Computed values

Cm2H4Te in R-3m, no. 166 / DFT (r2SCAN) / volume of the conventional unit cell (hexagonal axes, 21 atoms): 309.3 Å³ / volume per atom: 14.73 Å³